First-principles data

rSCAN gives trigonal MoNb$_{2}$Ta$_{3}$C$_{6}$ [P3m1] a N(E) within ~0.4 eV of E$_{F}$ of 0.381 states/eV per atom.
PBE0 predicts that the Mg$_\text{Hf}$-N$_\text{O}$ complex in m-HfO$_{2}$ has a pair binding energy for (Mg$_\text{Hf}$-N$_\text{O}$)$^{••}$ formed from Mg$_\text{Hf}^{×}$ + N$_\text{O}^{••}$ (positive if bound) of 3.38 eV, a pair binding energy for (Mg$_\text{Hf}$-N$_\text{O}$)$^{×}$ formed from Mg$_\text{Hf}$′′ + N$_\text{O}^{••}$ (positive if bound) of 1.82 eV and a pair binding energy for (Mg$_\text{Hf}$-N$_\text{O}$)′′′ formed from Mg$_\text{Hf}$′′ + N$_\text{O}$′ (positive if bound) of -0.75 eV.
r2SCAN+SOC predicts that electrons in double perovskite Ba2ScNbO6 [Fm-3m] has a maximum PF/τ at 300 K of 31 ×10¹⁰ W/(m K² s), a maximum PF/τ at 600 K of 71 ×10¹⁰ W/(m K² s) and a maximum PF/τ at 900 K of 110 ×10¹⁰ W/(m K² s).
r²SCAN predicts that trigonal MoSiGe [P3$_{2}$12] ((0001)-plane biaxial strain: +1.5%) has an atomic volume of 14 Å³/atom.